First-principles data

1. tetragonal praseodymium cobalt germanide PrCo2Ge2 (I4/mmm): DFT (r2SCAN) volume of the conventional unit cell (Z = 2) 169.0 Å³, volume per atom 16.90 Å³
2. rhombohedral PbSc16Ge15O56 (R-3m): DFT (r2SCAN) unit cell volume (hexagonal axes) 2701 Å³, number of formula units Z 3, volume per atom 10.23 Å³
3. triclinic SbI3Cl8 (P-1): SevenNet-0+D3(BJ) (machine-learned potential) volume of the unit cell (12 atoms) 385.1 Å³
4. tetragonal PtCd8 intermetallic (I4/mmm): DFT (LDA) unit cell volume 333.4 Å³, number of atoms in the cell 18